Computed values

Formula, Space group, Method, Remark, Result
Ra(BF4)2, "C2/m, No. 12", r2SCAN, -, E above hull 0.0 meV per atom; E_coh per atom 5.39 eV per atom; volumetric mass density 4.55 g cm⁻³; DFT+SOC formation energy -3.488 eV per atom
TmVO3, Pnma, r²SCAN+U, 4f levels left out, E above hull 0.0 meV per atom; volumetric mass density 8.17 g cm⁻³; non-4f contribution to the total magnetic moment 0.00 μB per formula unit
TbTmSi2O7, C2, r2SCAN, 4f levels left out, E above hull 2 meV per atom; volumetric mass density 5.83 g cm⁻³
KCaBeCl5, "C2/c, No. 15", r²SCAN+rVV10, -, E above hull 34 meV per atom; E_coh per atom 3.96 eV per atom; volumetric mass density 2.09 g cm⁻³
CaNiPdO4, "Imma, No. 74", r²SCAN+U, -, E above hull 66 meV per atom; volumetric mass density 5.21 g cm⁻³
RbTlFeCl4, P-1, r²SCAN+U+rVV10, -, E above hull 51 meV per atom; volumetric mass density 3.97 g cm⁻³; DFT+SOC formation energy -1.454 eV per atom
K6WP4, "P6_3mc, No. 186", r²SCAN+rVV10, -, E above hull 0.0 meV per atom; E_coh per atom 3.11 eV per atom; volumetric mass density 2.64 g cm⁻³; DFT+SOC formation energy -0.549 eV per atom
CaHgGa2Cl8, "R-3, No. 148", r²SCAN+rVV10, -, E above hull 51 meV per atom; E_coh per atom 3.22 eV per atom; volumetric mass density 3.39 g cm⁻³; DFT+SOC formation energy -1.585 eV per atom
K3Sb4O10(BO3), "P-1, No. 2", r2SCAN, -, E above hull 0.0 meV per atom; E_coh per atom 4.51 eV per atom; volumetric mass density 4.54 g cm⁻³; DFT+SOC formation energy -1.844 eV per atom
orthorhombic CuTa2O6, -, r²SCAN+U, -, E above hull 0.0 meV per atom; volumetric mass density 8.14 g cm⁻³; DFT+SOC formation energy -2.670 eV per atom
Tl5I4Br, "Immm, No. 71", r²SCAN+rVV10, -, E above hull 27 meV per atom; E_coh per atom 2.65 eV per atom; volumetric mass density 6.56 g cm⁻³; DFT+SOC formation energy -0.660 eV per atom
Pt2SnS6, "C2/m, No. 12", r²SCAN+rVV10, -, E above hull 0.0 meV per atom; E_coh per atom 4.28 eV per atom; volumetric mass density 6.27 g cm⁻³; DFT+SOC formation energy -0.487 eV per atom